Calculated properties

[PBEsol] AlIr4Ti (space group F-43m): volume of the conventional unit cell (24 atoms) = 374.9 Å³
[SG4] CuCo4Sc5 (space group P4/mmm): unit cell volume (10 atoms) = 150.4 Å³
[PET-OMat-S (machine-learned potential)] GeTi3O8 (space group Cmmm): unit cell volume = 251.6 Å³, number of formula units Z = 2
[r2SCAN+rVV10] Ba4Ga4SnSe12 (space group P-421c): unit cell volume (42 atoms) = 1211 Å³
[r2SCAN] RuMo3 (space group Pm-3n): volume of the unit cell = 121.8 Å³, number of formula units Z = 2
[r2SCAN] Pt8Co (space group I4/mmm): unit cell volume (18 atoms) = 268.9 Å³
[r2SCAN] Al6Ca3LiO12 (space group Cmm2): unit-cell volume = 1461 Å³, number of formula units Z = 4, volume per atom = 16.60 Å³
[r2SCAN] PtSrGeO6 (space group P-31c): conventional cell volume = 243.7 Å³, number of atoms in the cell = 18
[r2SCAN+rVV10] Au3La (space group P63/mmc): unit cell volume (Z = 2) = 177.3 Å³, volume per atom = 22.16 Å³
[LDA] Pb2SSe (space group P3m1): volume of the conventional unit cell = 126.6 Å³, number of formula units Z = 1
[r2SCAN+rVV10] Cs3GeI3Br2 (space group Pmm2): unit-cell volume (Z = 1) = 376.6 Å³
[MACE-MPA-0 (machine-learned potential)] ordered Sc0.5Ga0.5N (space group P-4m2): cell volume (4 atoms) = 52.60 Å³
[r2SCAN] HfSi2N4 (space group P-3m1): volume of the conventional unit cell = 78.12 Å³, number of atoms in the cell = 7
[r2SCAN] AgPdZr (space group I4mm): unit-cell volume = 107.9 Å³, number of atoms in the cell = 6, volume per atom = 17.98 Å³
[PET-OMAD-S+D3(BJ) (machine-learned potential)] Si2O3H2 (space group R-3): volume of the unit cell (hexagonal axes, 84 atoms) = 969.6 Å³
[PBEsol] SnTa2 (space group P63/mmc): unit-cell volume = 111.3 Å³, number of formula units Z = 2
[r2SCAN] Ti2N2O (space group I4/mmm): volume of the unit cell = 140.8 Å³, number of atoms in the cell = 10, volume per atom = 14.08 Å³
[r2SCAN+SOC] LiCuPdLa (space group R3m): unit cell volume (hexagonal axes, Z = 3) = 241.3 Å³, volume per atom = 20.11 Å³
[BLYP] Ga2InAgLa (space group Imm2): cell volume V = 246.9 Å³, number of atoms in the cell = 10
[PBEsol] SrPdNiGa5 (space group Imm2): unit cell volume (Z = 2) = 282.5 Å³
[r2SCAN] Ni4VZr2Si4 (space group Imm2): unit cell volume (22 atoms) = 297.9 Å³, volume per atom = 13.54 Å³
[r2SCAN] La6Al7 (space group R-3m): cell volume (hexagonal axes, 39 atoms) = 984.4 Å³
[r2SCAN0] Pb2RbCl5 (space group P21/c): unit-cell volume = 913.9 Å³, number of formula units Z = 4
[optB88-vdW] Cu2Sb (space group P4/nmm): cell volume V = 100.6 Å³, number of formula units Z = 2
[r2SCAN] ZrGa5Y3O14 (space group P321): volume of the conventional unit cell (23 atoms) = 283.6 Å³, volume per atom = 12.33 Å³
[r2SCAN+D3] α-TeO2: unit cell volume = 176.2 Å³, number of formula units Z = 4
[HSE06] In3GaP4 (space group I-42m): volume of the conventional unit cell = 387.8 Å³, number of formula units Z = 2
[PET-OMAD-S (machine-learned potential)] Cd3S2Se (space group Cmc21): volume of the unit cell = 619.8 Å³, number of formula units Z = 4, volume per atom = 25.83 Å³
[vdW-DF3-opt1] K2GaH5 (space group P4/mmm): unit cell volume = 117.6 Å³, number of formula units Z = 1
[r2SCAN] CuAlSeTe (space group Cc): unit cell volume (Z = 4) = 389.9 Å³
[PET-OMAD-S (machine-learned potential)] SiC2N4 (space group Pn-3m): unit cell volume = 297.1 Å³, number of formula units Z = 2, volume per atom = 21.22 Å³
[r2SCAN] Au3AsSe4 (space group P-43m): unit cell volume (8 atoms) = 179.5 Å³, volume per atom = 22.43 Å³